DFT results

Within r²SCAN+U, monoclinic Li<sub>2</sub>CaNpF<sub>8</sub> in C2 is found to have a site moments (Np) of 2.62 μB. triclinic Li<sub>4</sub>Mn<sub>3</sub>Sb(PO<sub>4</sub>)<sub>4</sub> in P1 was studied in r²SCAN+U, where its site moments (Sb) equals -0.10 μB. monoclinic K<sub>2</sub>InNpCl<sub>6</sub> in C2/m was studied in r²SCAN+rVV10, where its site moments (Np) equals 3.68 μB. cubic LaMn<sub>3</sub>Ti<sub>4</sub>O<sub>12</sub> in Im-3 was studied in r²SCAN+U, where its site moments (Mn) equals 4.17 μB and its site moments (Ti) equals 0.24 μB. orthorhombic ScNi<sub>5</sub> in Cmmm was studied in DFT-r2SCAN, where its site moments (Sc) equals -0.12 μB. Within r²SCAN+U, tetragonal LiSrWF<sub>8</sub> in I-4 is found to have a site moments (W) of 0.50 μB. Within DFT-r2SCAN, monoclinic Sr<sub>2</sub>RhZrO<sub>6</sub> in C2/m is found to have a site moments (Rh) of 0.50 μB. Within DFT-r2SCAN, tetragonal Mn<sub>6</sub>RuPt in P4/mmm is found to have a site moments (Ru) of 0.20 μB and a site moments (Pt) of 0.13 μB. Within DFT-r2SCAN, FrRu2O8 in #166 is found to have a site moments (Ru) of 0.20 μB. Within DFT-r2SCAN, CsCuPu2S4 in Cmcm is found to have a site moments (Cu) of -0.05 μB and a site moments (Pu) of 4.73 μB. W2MnNi9 in P4/mmm was studied in DFT-r2SCAN, where its site moments (W) equals 0.30 μB and its site moments (Mn) equals 3.81 μB. rhombohedral MgZr<sub>3</sub>Co<sub>4</sub> in R-3m was studied in DFT-r2SCAN, where its site moments (Mg) equals -0.07 μB. Ti4MnFe in P4/mmm was studied in DFT-r2SCAN, where its site moments (Mn) equals -0.35 μB and its site moments (Fe) equals -1.64 μB. Within DFT-r2SCAN, YPtCrO6 in P-31c is found to have a site moments (Pt) of -0.15 μB and a site moments (Cr) of 1.40 μB. orthorhombic LiCeZrS<sub>4</sub> in Imma was studied in DFT-r2SCAN, where its site moments (Ce) equals 0.94 μB. LiTl2MoF6 in Fm-3m was studied in r²SCAN+U, where its site moments (Mo) equals 1.76 μB and its site moments (F) equals 0.03 μB. trigonal CuMnAsO<sub>6</sub> in P-31c was studied in r²SCAN+U, where its site moments (Cu) equals -0.99 μB, its site moments (Mn) equals 2.50 μB and its site moments (O) equals -0.14 μB. triclinic Rb<sub>4</sub>CoSi<sub>2</sub>O<sub>7</sub> in P-1 was studied in r²SCAN+U, where its site moments (Co) equals 2.54 μB. monoclinic Co<sub>2</sub>Ir in C2/m was studied in DFT-r2SCAN, where its site moments (Ir) equals 0.81 μB. tetragonal Ba<sub>4</sub>CdIn in P4/mmm was studied in DFT-r2SCAN, where its site moments (Cd) equals -0.07 μB and its site moments (In) equals 0.09 μB. cubic ZrTiCo<sub>4</sub> in F-43m was studied in DFT-r2SCAN, where its site moments (Zr) equals -0.34 μB, its site moments (Ti) equals -0.71 μB and its site moments (Co) equals 1.48 μB. rhombohedral Y<sub>2</sub>Co<sub>3</sub>Ru in R-3m was studied in DFT-r2SCAN, where its site moments (Y) equals -0.28 μB, its site moments (Co) equals 1.68 μB and its site moments (Ru) equals 0.94 μB. Within DFT-r2SCAN, cubic YZnF<sub>6</sub> in Fm-3m is found to have a site moments (Zn) of 0.31 μB and a site moments (F) of 0.11 μB. Within DFT-r2SCAN, orthorhombic Pd<sub>14</sub>PtAl in Amm2 is found to have a site moments (Pt) of 0.29 μB.